DFT results

* Y2Ti2Co15 in R-3m: r2SCAN field gradient Vzz (Y) 3.94 ×10²¹ V/m², field gradient's asymmetry (Y) 0.00, field gradient Vzz (Ti) 3.59 ×10²¹ V/m², field gradient's asymmetry (Ti) 0.00, quadrupole coupling size (Ti) 21.4 MHz, highest NQR line (Ti) 4.59 MHz